DFT results

Formula  Space group  Functional  Result
tantalum nickel germanide (TaNi2Ge3)  P4/mmm, tetragonal  HSE06  cell volume V 85.89 Å³; number of atoms in the cell 6; volume per atom 14.31 Å³
BaCaOTe  P63mc, hexagonal  HSE06  cell volume V (8 atoms) 247.6 Å³; volume per atom 30.95 Å³
lead tin sulfide (Pb2SnS3)  Immm, orthorhombic  HSE06  cell volume V (12 atoms) 311.2 Å³
LuInB2O6  R-3  PBEsol  cell volume V (hexagonal axes) 326.4 Å³; number of formula units Z 3